First-principles data

As$_{2}$La$_{4}$SeTe [P2/m] by r2SCAN+rVV10 → average volume of lanthanum atoms by Bader partitioning 23.6 Å^3, average volume of arsenic atoms by Bader partitioning 35.3 Å^3, average volume of tellurium atoms by Bader partitioning 41.1 Å^3, average volume of selenium atoms by Bader partitioning 35.5 Å^3
In1 Mn1 Se5 Sn2 [Cmc2₁] by r2SCAN+rVV10 → average volume of manganese atoms by Bader partitioning 12.7 Å^3, average volume of indium atoms by Bader partitioning 19.2 Å^3, average volume of tin atoms by Bader partitioning 25.9 Å^3, average volume of selenium atoms by Bader partitioning 30.8 Å^3
Ge$_{3}$Pd$_{4}$SnSr$_{2}$ [P$\bar{4}$m2] by DFT-r2SCAN → average volume of strontium atoms by Bader partitioning 18.4 Å^3, average volume of palladium atoms by Bader partitioning 22.0 Å^3, average volume of tin atoms by Bader partitioning 22.1 Å^3, average volume of germanium atoms by Bader partitioning 19.6 Å^3
Cu2SbSe4 [P-42m] by DFT-r2SCAN → average volume of copper atoms by Bader partitioning 14.7 Å^3, average volume of antimony atoms by Bader partitioning 22.9 Å^3, average volume of selenium atoms by Bader partitioning 29.2 Å^3
Br$_{2}$Cl$_{2}$Ta [Immm] by r2SCAN+rVV10 → average volume of tantalum atoms by Bader partitioning 12.7 Å^3, average volume of bromine atoms by Bader partitioning 31.2 Å^3, average volume of chlorine atoms by Bader partitioning 28.8 Å^3
BiCuTe2 [Pnma] by r2SCAN+rVV10 → average volume of bismuth atoms by Bader partitioning 29.3 Å^3, average volume of copper atoms by Bader partitioning 16.3 Å^3, average volume of tellurium atoms by Bader partitioning 36.6 Å^3
H$_{6}$LiN$_{3}$Sn [P2$_{1}$/c] by r2SCAN+rVV10 → average volume of lithium atoms by Bader partitioning 3.2 Å^3, average volume of tin atoms by Bader partitioning 30.1 Å^3, average volume of nitrogen atoms by Bader partitioning 18.3 Å^3, average volume of hydrogen atoms by Bader partitioning 4.6 Å^3
CaY2Cu2 [P4/mbm] by DFT-r2SCAN → average volume of calcium atoms by Bader partitioning 17.6 Å^3, average volume of yttrium atoms by Bader partitioning 21.1 Å^3, average volume of copper atoms by Bader partitioning 30.7 Å^3
Ga$_{3}$LaRu [Pm$\bar{3}$m] by DFT-r2SCAN → average volume of lanthanum atoms by Bader partitioning 25.5 Å^3, average volume of ruthenium atoms by Bader partitioning 20.7 Å^3, average volume of gallium atoms by Bader partitioning 19.9 Å^3
BaCaCdSb$_{2}$ [Cmc2$_{1}$] by r2SCAN+rVV10 → average volume of barium atoms by Bader partitioning 30.5 Å^3, average volume of calcium atoms by Bader partitioning 15.1 Å^3, average volume of cadmium atoms by Bader partitioning 25.2 Å^3, average volume of antimony atoms by Bader partitioning 46.6 Å^3
BaSrPt10 [Pmmm] by DFT-r2SCAN → average volume of barium atoms by Bader partitioning 22.2 Å^3, average volume of strontium atoms by Bader partitioning 17.0 Å^3, average volume of platinum atoms by Bader partitioning 18.9 Å^3
CaPt$_{3}$Y$_{2}$ [P4/mmm] by DFT-r2SCAN → average volume of calcium atoms by Bader partitioning 13.2 Å^3, average volume of yttrium atoms by Bader partitioning 14.1 Å^3, average volume of platinum atoms by Bader partitioning 28.6 Å^3
Cu$_{3}$Ga$_{3}$Se$_{2}$Te$_{4}$ [Cc] by r2SCAN+rVV10 → average volume of copper atoms by Bader partitioning 16.3 Å^3, average volume of gallium atoms by Bader partitioning 17.0 Å^3, average volume of tellurium atoms by Bader partitioning 35.5 Å^3, average volume of selenium atoms by Bader partitioning 29.4 Å^3
Cl$_{5}$PuRb$_{2}$ [Pnma] by r2SCAN+U → average volume of rubidium atoms by Bader partitioning 27.5 Å^3, average volume of plutonium atoms by Bader partitioning 20.4 Å^3, average volume of chlorine atoms by Bader partitioning 33.2 Å^3
Cr$_{4}$La$_{3}$O$_{12}$Sr [Cm] by r2SCAN+U → average volume of strontium atoms by Bader partitioning 15.2 Å^3, average volume of lanthanum atoms by Bader partitioning 17.1 Å^3, average volume of chromium atoms by Bader partitioning 7.1 Å^3, average volume of oxygen atoms by Bader partitioning 11.4 Å^3
Al$_{2}$NbPd [P4/mmm] by DFT-r2SCAN → average volume of niobium atoms by Bader partitioning 18.6 Å^3, average volume of palladium atoms by Bader partitioning 21.7 Å^3, average volume of aluminum atoms by Bader partitioning 10.7 Å^3
Cu$_{2}$Sc$_{3}$Zn$_{7}$ [R$\bar{3}$m] by DFT-r2SCAN → average volume of scandium atoms by Bader partitioning 12.4 Å^3, average volume of copper atoms by Bader partitioning 15.3 Å^3, average volume of zinc atoms by Bader partitioning 17.1 Å^3
Dy1 K1 O2 [R-3m] by DFT-r2SCAN → average volume of potassium atoms by Bader partitioning 18.5 Å^3, average volume of dysprosium atoms by Bader partitioning 13.8 Å^3, average volume of oxygen atoms by Bader partitioning 15.8 Å^3
CSbTiZr [P$\bar{6}$m2] by DFT-r2SCAN → average volume of zirconium atoms by Bader partitioning 13.7 Å^3, average volume of titanium atoms by Bader partitioning 9.9 Å^3, average volume of carbon atoms by Bader partitioning 14.8 Å^3, average volume of antimony atoms by Bader partitioning 27.4 Å^3
Ba2RhN [I-42d] by r2SCAN+rVV10 → average volume of barium atoms by Bader partitioning 37.2 Å^3, average volume of rhodium atoms by Bader partitioning 30.6 Å^3, average volume of nitrogen atoms by Bader partitioning 13.5 Å^3
Bi$_{3}$MnPd$_{12}$ [P4/mmm] by DFT-r2SCAN → average volume of manganese atoms by Bader partitioning 11.3 Å^3, average volume of palladium atoms by Bader partitioning 16.6 Å^3, average volume of bismuth atoms by Bader partitioning 18.6 Å^3
GaRuTa [P$\bar{6}$2m] by DFT-r2SCAN → average volume of tantalum atoms by Bader partitioning 14.1 Å^3, average volume of ruthenium atoms by Bader partitioning 18.5 Å^3, average volume of gallium atoms by Bader partitioning 13.6 Å^3
CsS$_{8}$Sc$_{5}$ [C2/m] by DFT-r2SCAN → average volume of cesium atoms by Bader partitioning 35.9 Å^3, average volume of scandium atoms by Bader partitioning 10.1 Å^3, average volume of sulfur atoms by Bader partitioning 29.7 Å^3
CmTeF [P4/nmm] by DFT-r2SCAN → ⟨V$_{Bader}$⟩(Cm) 19.2 Å^3, average volume of tellurium atoms by Bader partitioning 34.6 Å^3, average volume of fluorine atoms by Bader partitioning 12.4 Å^3